DFT results

We ran HSE06 on Er at the Sn position in Sn(SO3)2 [No. 14] (remark: further charges may be stable; 4f levels left out) and found that its transition level ε(0/−1) measured from the VBM is 1.11 eV and its transition level ε(0/−1) measured down from the CBM is 3.26 eV.
When Na in an interstitial position ($\mathrm{Na_{i}}$) in B-Ta$_2$O$_5$ is calculated with r²SCAN with HSE06 band edges (remark: further charges may be stable), the transition level ε(+1/0) measured from the VBM is 4.48 eV and the transition level ε(+1/0) measured down from the CBM is 0.21 eV.
We ran r²SCAN with HSE06 band edges on N incorporated on the O sublattice ($\mathrm{N_{O}}$) in dolomite-type MgSn(BO$_3$)$_2$ and found that its transition level ε(+3/+2) measured from the VBM is 0.29 eV, its transition level ε(+3/+2) measured down from the CBM is 5.55 eV, its transition level ε(+2/+1) measured from the VBM is 1.08 eV, its transition level ε(+2/+1) measured down from the CBM is 4.76 eV, its transition level ε(+1/0) measured from the VBM is 1.44 eV and its transition level ε(+1/0) measured down from the CBM is 4.40 eV.
We ran r²SCAN with HSE06 band edges on O incorporated on the F sublattice ($\mathrm{O_{F}}$) in KBi$_4$F$_{13}$ [I-4] (2c site (0, 0.5, 0.25)) (remark: further charges may be stable) and found that its transition level ε(+3/+1) measured from the VBM is 1.05 eV, its transition level ε(+3/+1) measured down from the CBM is 5.55 eV, its transition level ε(+1/0) measured from the VBM is 1.24 eV, its transition level ε(+1/0) measured down from the CBM is 5.36 eV, its transition level ε(0/−1) measured from the VBM is 1.39 eV and its transition level ε(0/−1) measured down from the CBM is 5.21 eV.
When Sn incorporated on the Si sublattice ($\mathrm{Sn_{Si}}$) in β-Si$_3$N$_4$ [P6$_3$/m] is calculated with HSE06, the transition level ε(0/−2) measured from the VBM is 4.28 eV and the transition level ε(0/−2) measured down from the CBM is 1.50 eV.
We ran DD-RSH-CAM on Te vacancy in Te2O5 [P21] (remark: further charges may be stable) and found that its transition level ε(+2/+1) measured from the VBM is 2.44 eV, its transition level ε(+2/+1) measured down from the CBM is 1.83 eV, its transition level ε(+1/0) measured from the VBM is 2.59 eV, its transition level ε(+1/0) measured down from the CBM is 1.68 eV, its transition level ε(0/−1) measured from the VBM is 2.66 eV and its transition level ε(0/−1) measured down from the CBM is 1.62 eV.
When Al incorporated on the Zn sublattice ($\mathrm{Al_{Zn}}$) in Zn$_2$OS [I-42d] is calculated with HSE06, the transition level ε(+1/0) measured from the VBM is 2.53 eV and the transition level ε(+1/0) measured down from the CBM is 0.03 eV.
When Al incorporated on the Si sublattice ($\mathrm{Al_{Si}}$) in Li$_2$MgSi [P-43m] is calculated with HSE06, the transition level ε(0/−1) measured from the VBM is 0.00 eV and the transition level ε(0/−1) measured down from the CBM is 0.49 eV.
We ran DD-RSH-CAM on O vacancy in low-temperature monoclinic BaBiO3 [P21/c] (site 4e at 0.21 0.73 0.46) (remark: further charges may be stable) and found that its transition level ε(+2/0) measured from the VBM is 0.41 eV and its transition level ε(+2/0) measured down from the CBM is 0.47 eV.
We ran r²SCAN+rVV10 with HSE06 band edges on a Te-site vacancy ($\mathrm{V_{Te}}$) in SnTe [Pnma] (remark: further charges may be stable) and found that its transition level ε(+2/0) measured from the VBM is 0.19 eV and its transition level ε(+2/0) measured down from the CBM is 0.28 eV.
When P in an interstitial position ($\mathrm{P_{i}}$) in polar orthorhombic ZrO$_2$ is calculated with HSE06, the transition level ε(+5/+3) measured from the VBM is 2.65 eV, the transition level ε(+5/+3) measured down from the CBM is 2.85 eV, the transition level ε(+3/+1) measured from the VBM is 3.39 eV, the transition level ε(+3/+1) measured down from the CBM is 2.12 eV, the transition level ε(+1/−1) measured from the VBM is 3.93 eV and the transition level ε(+1/−1) measured down from the CBM is 1.57 eV.
We ran r²SCAN with HSE06 band edges on F incorporated on the O sublattice ($\mathrm{F_{O}}$) in KNa$_2$O(OH) [I4mm] (2a position with (x, y, z) = (0, 0, 0.36)) and found that its transition level ε(+1/−1) measured from the VBM is 3.65 eV and its transition level ε(+1/−1) measured down from the CBM is 0.19 eV.